When Ba<sub>3</sub>LaO<sub>4</sub> (C2/m, #12) is calculated with r2SCAN meta-GGA, the unit cell volume is 319.0 Å³, the number of formula units Z is 2 and the volume per atom is 19.94 Å³.

When LaTiPt<sub>2</sub> (Fm-3m, #225) is calculated with MACE-MPA-0 (machine-learned potential) (remark: not the ground state), the conventional cell volume (16 atoms) is 325.7 Å³ and the volume per atom is 20.36 Å³.

When wurtzite LaN (P63mc) is calculated with optB88-vdW, the unit cell volume (4 atoms) is 87.37 Å³.

We ran r2SCAN meta-GGA on CaAu<sub>4</sub>ZnIn (I-4m2, #119) and found that its volume of the unit cell is 271.7 Å³ and its number of formula units Z is 2.

We ran r2SCAN meta-GGA on HfWAs<sub>2</sub> (Pmc2<sub>1</sub>, #26) and found that its unit cell volume (Z = 2) is 144.1 Å³.

We ran MS-PBEl on VWZn (P3m1, #156) and found that its cell volume V (Z = 1) is 43.04 Å³.

We ran r²SCAN+D3(BJ) on Hf2TiS2Se4 (P3m1) and found that its unit cell volume (Z = 1) is 208.7 Å³ and its volume per atom is 23.18 Å³.

We ran PBE+U on Cu2O (Pn-3m) and found that its unit-cell volume (Z = 2) is 84.05 Å³ and its volume per atom is 14.01 Å³.